With r2SCAN, we obtain for NaDyTi2O6 in Pmn21 a hydrostatic piezoelectric charge coefficient of 13.3 pC/N, an algebraically smallest principal piezoelectric strain constant under a polar-axis field of -3.8 pC/N, a largest shear component of the piezoelectric tensor d_ij of 120.9 pC/N and a maximum thickness-shear mode (TSM) coupling k² of 48.5 %.